| compound | symmetry | case | theory | remark | result |
|---|---|---|---|---|---|
| Ti2Fe3Al | P63/mmc | - | r²SCAN | - | field gradient Vzz (Al) -2.19 ×10²¹ V/m²; field gradient's asymmetry (Al) 0.00; quadrupole coupling size (Al) 7.77 MHz; highest NQR line (Al) 2.33 MHz |
| Ag6MoF12 | R-3 | - | r²SCAN | - | resistivity times mean free path along worst axis 150 ×10⁻¹⁶ Ω m²; spin polarisation of current 99 % |
| BaSi(AsO4)2 | C2/m | - | r²SCAN | - | distance to the next valence band 0.07 eV |
| BaLaAuSe2S | Cmcm | - | r²SCAN+rVV10 | - | distance to the next valence band 0.10 eV |
| Ca2Ni2Cu | Immm | - | r²SCAN | - | formation energy -0.10 eV per atom |
| Y3InO6 | R-3 | interstitial Y (Y_i) | HSE06 | further charges may be stable | transition level above valence band (+3/+1) 2.99 eV; transition level below conduction band (+3/+1) 2.21 eV |
| Y3CrB7 | Cmcm | - | r²SCAN | metallic, and in good metals electrons carry most of the heat | bulk over shear modulus 1.09; longitudinal sound speed 8.47 km/s; transverse sound speed 5.44 km/s; mean sound speed 5.97 km/s; Debye temperature 785 K; minimum lattice thermal conductivity 2.1 W/(m K) |
| ZrMoN2 | P312 | in the TiMoN2 lattice | HSE06 | - | computed band gap 0.00 eV |
| K2BaPtO4 | I-4m2 | - | r²SCAN | - | lowest optical phonon at the zone centre (negative if imaginary) 77.51 cm⁻¹ |
| TaZn2 | P63/mmc | - | r²SCAN | - | rms displacement along one axis at 0 K (Ta) 0.028 Å; rms displacement along one axis at 0 K (Zn) 0.040 Å |
| K3Nb3O6(BO3)2 | P31m | - | r²SCAN | - | quadrupole coupling size (Nb) 20.4 MHz; highest NQR line (Nb) 3.40 MHz; field gradient Vzz (B) 2.42 ×10²¹ V/m²; field gradient's asymmetry (B) 0.00; quadrupole coupling size (B) 2.38 MHz; highest NQR line (B) 1.19 MHz |
| RbKCrO3 | P-1 | - | r²SCAN+U shifted to the HSE06 gap | - | onset of direct absorption at 1 per μm 3.89 eV; computed onset above band gap 0.50 eV; onset of direct absorption at 10 per μm 4.62 eV; direct absorption at 589 nm 0.00 per μm; efficiency of an ideal solar cell 0.5 μm thick by direct absorption 0.5 % |
| IrRu5 | Cmmm | at p = 3 GPa | PBEsol | - | density of states within about 0.2 eV of the Fermi level 0.960 states/eV per atom |
| SnSe3 | P21/m | - | r²SCAN+rVV10 | - | wavelength (dip in reflectance) 660 nm; reflectance (dip in reflectance) 45 % |
| CeAl4C4 | I4/m | - | r²SCAN | - | field gradient Vzz (Al) 2.91 ×10²¹ V/m²; field gradient's asymmetry (Al) 0.60; quadrupole coupling size (Al) 10.3 MHz; highest NQR line (Al) 2.91 MHz; field gradient Vzz (C) 0.74 ×10²¹ V/m²; field gradient's asymmetry (C) 0.25 |
| Y2Ni16Ga | R3m | - | r²SCAN | - | mean Bader basin volume (Y) 13.9 Å³; mean Bader basin volume (Ni) 12.2 Å³; mean Bader basin volume (Ga) 12.0 Å³ |